Within r2SCAN+U, Ba2Co(PO4)2 in P21/c is found to have a unit cell volume (Z = 4) of 764.9 Å³. Within revPBE+D3, AuCdCsS2 in Cmme, orthorhombic is found to have a unit cell volume of 555.4 Å³, a number of formula units Z of 4 and a volume per atom of 27.77 Å³. PdTe2 in P-3m1 was studied in PBEsol, where its unit cell volume (Z = 1) equals 71.73 Å³ and its volume per atom equals 23.91 Å³. Within r²SCAN, Ca2La in Cm is found to have a unit cell volume of 498.0 Å³ and a number of atoms in the cell of 12. Within r²SCAN, Ru2NaRb2CsO8 in P-3m1, trigonal is found to have a unit cell volume (14 atoms) of 260.1 Å³. Within r²SCAN, neodymium oxysulphide (Nd2O2S) in P-3m1, trigonal is found to have a unit cell volume (Z = 1) of 93.30 Å³. C16H22Br6F2N2Sn in P-1, triclinic was studied in HSE06+D3, where its unit cell volume equals 618.1 Å³, its number of formula units Z equals 1 and its volume per atom equals 12.61 Å³. RhTa3 in Pm-3m was studied in PET-OMAD-S (machine-learned potential), where its unit cell volume (4 atoms) equals 66.83 Å³. Within r²SCAN, YSi2TaO8 in I-4, tetragonal is found to have a unit cell volume (24 atoms) of 238.5 Å³ and a volume per atom of 9.938 Å³. CrCsF3 in I4/mcm, tetragonal was studied in r²SCAN, where its unit cell volume equals 337.8 Å³ and its number of atoms in the cell equals 20. Within PET-OMAD-S (machine-learned potential), GaBP2 in P-4m2 is found to have a unit cell volume (Z = 1) of 61.67 Å³ and a volume per atom of 15.42 Å³. Within SevenNet-l3i5 (machine-learned potential), RuCo2Ni3Si3 in Amm2 (remark: doubtful: it relaxed to a cell whose proportions differ from the given one's by over 8%) is found to have a unit cell volume (18 atoms) of 209.1 Å³. cristobalite-type germanium oxide in P41212, tetragonal was studied in PBEsol, where its unit cell volume (12 atoms) equals 178.5 Å³. Pt2OS in P-4m2, tetragonal was studied in r²SCAN, where its unit cell volume equals 61.88 Å³ and its number of atoms in the cell equals 4. Within PBE, Nd3CoNi2Ga3 in P-62m is found to have a unit cell volume (9 atoms) of 173.5 Å³. Within SevenNet-0 (machine-learned potential), CdMgO2 in P-4m2, tetragonal is found to have a unit cell volume of 58.20 Å³ and a number of formula units Z of 1.